crystal & symmetry & theory & result \\
\hline
MgSnO3 & C2/m & rigid-ion Morse (force field) & conventional cell volume (20 atoms) 239.4 Å³ \\
cubic perovskite CsCdBr3 & Pm-3m & PBEsol & conventional cell volume 164.3 Å³; number of formula units Z 1 \\
Cd₃Au₈ & C2/m, No. 12 & PBEsol & conventional cell volume 386.3 Å³; number of atoms in the cell 22 \\
Al₂ZnRh₃FeTi & Pmm2, No. 25 & r²SCAN & conventional cell volume 107.4 Å³; number of formula units Z 1 \\
BaCaTi2O6 & P4/mmm & PBEsol & conventional cell volume 120.0 Å³; number of atoms in the cell 10 \\
W₃ZrSi₈ & Cm, No. 8 & PBEsol & conventional cell volume 344.9 Å³; number of atoms in the cell 24; volume per atom 14.37 Å³ \\
TiTa2Ru5Al2 & P4/mmm & PBEsol & conventional cell volume (Z = 1) 143.6 Å³ \\
GeIBr₂ & C2/m, No. 12 & r²SCAN+D3(BJ) & conventional cell volume (Z = 4) 613.3 Å³; volume per atom 38.33 Å³ \\
Zn₄Pt₃Pd & P4/mmm, No. 123 & N12 & conventional cell volume (8 atoms) 112.4 Å³; volume per atom 14.06 Å³ \\
AlCuP₂Se₆ & R3, No. 146 & r²SCAN+D4 & conventional cell volume (hexagonal axes, Z = 3) 694.8 Å³ \\
Cd3SbBr3 & Pm & PBEsol & conventional cell volume (7 atoms) 254.6 Å³ \\
barium peroxide & Immm, No. 71 & LDA & conventional cell volume (Z = 2) 102.8 Å³; volume per atom 17.13 Å³ \\
TaMgLiO₃ & Imm2, No. 44 & r²SCAN+rVV10 & conventional cell volume 112.9 Å³; number of atoms in the cell 12 \\
TlOBr & Pmmn, No. 59 & PBEsol+D3(BJ) & conventional cell volume 131.0 Å³; number of atoms in the cell 6 \\
AlIn₃As₄ & I4̄2m, No. 121 & PET-OMat-S (machine-learned potential) & conventional cell volume 447.0 Å³; number of formula units Z 2; volume per atom 27.93 Å³ \\
Pt2PdSi4 & R-3m & MACE-MPA-0 (machine-learned potential) & conventional cell volume (hexagonal axes, Z = 3) 336.7 Å³ \\